Simulation summary

According to r2SCAN+rVV10, Y5SbS5 (C2/m) has a mean Bader effective charge QB of Y of 1.85 e, a mean Bader effective charge QB of Sb of -1.82 e and a mean Bader effective charge QB of S of -1.48 e. At the DFT (r2SCAN) level, Sr2MgAu (Amm2) shows a mean Bader effective charge QB of Sr of 1.22 e, a mean Bader effective charge QB of Mg of -0.07 e and a mean Bader effective charge QB of Au of -2.38 e. At the DFT (r2SCAN) level, orthorhombic Ba2TmCu3O7 shows a mean Bader effective charge QB of Ba of 1.55 e, a mean Bader effective charge QB of Tm of 2.22 e, a mean Bader effective charge QB of Cu of 1.12 e and a mean Bader effective charge QB of O of -1.24 e. According to DFT (r2SCAN), Zr5Ta (Cm) has a mean Bader effective charge QB of Zr of 0.30 e and a mean Bader effective charge QB of Ta of -1.48 e.